First-principles data

Crystal; Symmetry; Theory; Result
TaTe5; Cmcm; rev-vdW-DF2; average volume per atom 30.8 Å^3/atom
cubic GaSb(100)/hexagonal YCuO2(11-22) junction; -; r2SCAN+rVV10; "interfacial work of separation 1.02 J/m2; d_min (film–substrate) 1.89 Å; interfacial dipole shift 1.74 eV"
CaLa2CBi; P4/mmm; r2SCAN+rVV10; density of states at the Fermi level with spin-orbit coupling 0.48 per eV per atom
C6H5O4N3; P21/c; HSE06; calculated smallest direct band-gap energy Eg,dir 2.76 eV